With r2SCAN meta-GGA, we obtain for ordered SrSe₀.₂₅S₀.₇₅ (Pm-3m, cubic) an electron effective mass of 0.41 mₑ.
Calculations on Pb₃CdCl₈ (C222, orthorhombic) with r2SCAN+rVV10 yield an electron effective mass of 0.47 mₑ.
Calculations on Na₂Ga₂GeSe₆ (Fdd2, orthorhombic) with r2SCAN+rVV10 yield an electron effective mass of 0.36 mₑ.
With TASK, we obtain for CsBrCl₂ (R-3m, rhombohedral) (remark: doubtful) an electron effective mass of 1.53 mₑ.
Calculations on Hg₃Tl₂S₂ (Cmmm, orthorhombic) with r2SCAN+rVV10 yield an electron effective mass of 0.39 mₑ.
With r2SCAN meta-GGA, we obtain for PdZnC₄N₄ (P4₂/mcm, tetragonal) (3 GPa) an electron effective mass of 1.31 mₑ.
Calculations on BiIn₂SbO₈ (Cmmm, orthorhombic) with r2SCAN meta-GGA yield an electron effective mass of 0.18 mₑ.
With r2SCAN+rVV10, we obtain for Tl₃HoSb₂Se₆ (C2/m, monoclinic) an electron effective mass of 0.22 mₑ.
With r2SCAN+D3(BJ), we obtain for Rb₂Na₄Ag₂S₃O (Pm, monoclinic) an electron effective mass of 0.58 mₑ.
Calculations on Sr₂CaSnSe₄ (P2/m, monoclinic) with DFT (PBEsol) (remark: doubtful) yield an electron effective mass of 0.41 mₑ.
Calculations on MgInAlTe₄ (I-4, tetragonal) with r2SCAN meta-GGA yield an electron effective mass of 0.44 mₑ.
Calculations on Al2Np2O5 (P4/mmm) with r2SCAN meta-GGA yield an electron effective mass of 7.10 mₑ.
Calculations on ordered PtI₁.₂₅Br₀.₇₅ (P1, triclinic) with DFT (PBEsol) yield an electron effective mass of 0.51 mₑ.
Calculations on Pb₃Ge₅Se₂Te₆ (Cm, monoclinic) with LAK yield an electron effective mass of 0.42 mₑ.
Calculations on CsCuZnS₂ (Cmme, orthorhombic) with r2SCAN+rVV10 yield an electron effective mass of 0.45 mₑ.
Calculations on HgCd7Te8 (F-43m) with r2SCAN+rVV10 yield an electron effective mass of 0.09 mₑ.
With DFT (PBEsol), we obtain for InGa₄P₃As₂ (Imm2, orthorhombic) an electron effective mass of 0.06 mₑ.
Calculations on AlBS3 (Cmc21) with r2SCAN+rVV10 yield an electron effective mass of 0.48 mₑ.
Calculations on Ba₂In₂O₅ (C2/m, monoclinic) with r2SCAN meta-GGA yield an electron effective mass of 0.32 mₑ.
Calculations on Pb₃F₄Br₂ (P-3m1, trigonal) with DFT-LDA yield an electron effective mass of 0.69 mₑ.
With r2SCAN+rVV10, we obtain for AgAuO₂ (C2/m, monoclinic) an electron effective mass of 1.20 mₑ.
With r2SCAN+rVV10, we obtain for Cs₃Pb₂Cl₇ (I4/mmm, tetragonal) an electron effective mass of 0.41 mₑ.
Calculations on Pb₈Cd₂Te₃SSe₆ (Pm, monoclinic) with GAM (remark: doubtful) yield an electron effective mass of 0.17 mₑ.
Calculations on TlPbGaCl₆ (P3, trigonal) with DFT (PBEsol) yield an electron effective mass of 0.80 mₑ.
With r2SCAN+rVV10, without spin-orbit coupling, over all directions, we obtain for HfSnO₄ (Cmmm, orthorhombic) an electron effective mass of 0.37 mₑ.
With r2SCAN+U+rVV10, we obtain for Na₂Cr₃Cl₈ (C2/m, monoclinic) an electron effective mass of 19.00 mₑ.
With r2SCAN+rVV10, we obtain for C₁₅H₁₈ClNO₂ (P-1, triclinic) an electron effective mass of 5.70 mₑ.
Calculations on Hf₂ZrS₅Se (P3m1, trigonal) with r2SCAN+D3(BJ) yield an electron effective mass of 0.71 mₑ.
With GAM, we obtain for MgPbP₂ (I-42d, tetragonal) (uniaxial ε_[001] = +2.4%, ε_⊥ = 0) an electron effective mass of 0.08 mₑ.
With r2SCAN meta-GGA, we obtain for Li₂Y₂NpS₆ (C2/m, monoclinic) an electron effective mass of 4.60 mₑ.
With r2SCAN+rVV10, we obtain for HgNp(SO₄)₂ (P-3m1, trigonal) an electron effective mass of 6.50 mₑ.
Calculations on 15R-ZnS (+1.5% [1-100]/[11-20] shear strain) with DFT (PBEsol) yield an electron effective mass of 0.17 mₑ. In the lab, unstrained ZnS (hexagonal (C6v)) shows an electron mass of 0.28 m_e (single crystal).